DFT results

Crystal, Space group, Functional, Remark, Net moment per formula unit [μB]
hexagonal GdAgSi (gadolinium silver silicide), "P-62m, hexagonal", PBEsol, other calculations of this phase find no net moment, 7.03
cubic Cs2CuF6 (cesium copper fluoride), "Fm-3m, cubic", PBEsol, -, 1.00
trigonal Bi2SnO6 (bismuth tin oxide), "P-31c, trigonal", r2SCAN, -, 0.00
trigonal Ni9In2Sb (nickel indium antimonide), "P-3m1, trigonal", PBEsol, -, 0.33
elpasolite Rb2NaYF6, -, HSE06, -, 0.00
B2 IrAl, -, r2SCAN, -, 0.00
KNa3Ga4Te8, C2, r2SCAN+rVV10, -, 0.00
MnPdF4, Cmmm, PBEsol, -, 3.0
orthorhombic CoF3 (cobalt fluoride), "Cmmm, orthorhombic", r2SCAN+U, -, 0.00
Co2RuSi2, R3m, LDA, another spin order may be lower, 0.82
rhombohedral CoBO3, "R-3c, rhombohedral", r2SCAN, -, 0.00
orthorhombic ThMnCo2Ni2 intermetallic, "Cmmm, orthorhombic", r2SCAN, -, 6.60
trigonal BaMg2P2 (barium magnesium phosphide), "P-3m1, trigonal", r2SCAN+rVV10, -, 0.00
cubic CuAl2O4 (copper aluminum oxide), "Fd-3m, cubic", revPBE, -, 1.00
BaCaAg10, P6/mmm, PBEsol, -, 0.00
orthorhombic Hf3VCN3, "Amm2, orthorhombic", LAK, another spin order may be lower, 2.01
Mg15BeSn16P32, P-4, r2SCANh, -, 0.00
orthorhombic Ru3Co intermetallic, "Immm, orthorhombic", PBE, another spin order may be lower, 1.19
tetragonal NaCu4Zn5Sn2 intermetallic, "P4/mbm, tetragonal", r2SCAN, -, 0.00
tetragonal TiWB2 (titanium tungsten boride), "I4_1md, tetragonal", r2SCAN, -, 0.00
monoclinic CsFe2Cl7 (cesium iron chloride), "P2_1, monoclinic", PBE, -, 0.00
ilmenite-type MnCoO3, -, LDA, not the ground state, 5.72
monoclinic Na3V6O13 (sodium vanadium oxide), "C2/m, monoclinic", PBE+U, another spin order may be lower, 7.00
rhombohedral La2BeTiO6 (lanthanum beryllium titanium oxide), "R-3, rhombohedral", HSE06, -, 0.00